| crystal | method | work of separation per unit area [J m⁻²] | minimum interfacial distance [Å] | interface dipole potential step ΔV [eV] |
|---|---|---|---|---|
| La2Hf2O7(110) (Fd-3m) on top of As2Se3(010) (P2_1/c) | r²SCAN+rVV10 | 0.33 | 2.65 | -0.11 |